[DFT (LDA)] BiOCl (Pnma): unit cell volume = 214.7 Å³, number of atoms in the cell = 12
[DFT-r2SCAN] La₄Ti₃O₁₂ (R3̄): unit cell volume (hexagonal axes) = 702.3 Å³, number of formula units Z = 3
[DFT-r2SCAN] FeNiPd (I4mm): unit cell volume = 75.66 Å³, number of formula units Z = 2
[PBE+D3] Mg₅ZnSe₆ (P4/mmm): unit cell volume = 244.2 Å³, number of formula units Z = 1